Calculated properties

PBEsol gives MoCoSi [Pnma] a volume of the unit cell (12 atoms) of 147.2 Å³ and a volume per atom of 12.27 Å³.

mBEEF gives ZrAg2Sn [Fm-3m] a volume of the unit cell (Z = 4) of 310.8 Å³.

r²SCAN predicts that LuScZnIn [I4/mmm] has a volume of the unit cell (Z = 4) of 343.4 Å³ and a volume per atom of 21.46 Å³.

SG4 gives RbNaMg2As2 [P4mm] a volume of the unit cell (6 atoms) of 158.6 Å³.

r²SCAN predicts that Tl4Al3Ge3O12Cl [P63] has a volume of the unit cell of 824.8 Å³ and a number of atoms in the cell of 46.

r²SCAN predicts that InN [P-6m2] has a volume of the unit cell (Z = 1) of 26.12 Å³.

r²SCAN gives CdZnAs4 [F222] a volume of the unit cell of 561.1 Å³ and a number of formula units Z of 4.

r²SCAN gives Y16Mg3Ni4Al [R3m] a volume of the unit cell (hexagonal axes) of 1905 Å³ and a number of formula units Z of 3.

LDA predicts that Sc4GeBiTe2 [P2/m] has a volume of the unit cell (8 atoms) of 187.3 Å³.

r²SCAN gives VW2CrB6 [Amm2] a volume of the unit cell of 177.2 Å³ and a number of formula units Z of 2.

r2SCAN+rVV10 gives Be4ON2 [R3m] a volume of the unit cell (hexagonal axes, 21 atoms) of 143.2 Å³.

PBEsol predicts that Ni3Ga2Zn [P-3m1] has a volume of the unit cell of 70.40 Å³, a number of atoms in the cell of 6 and a volume per atom of 11.73 Å³.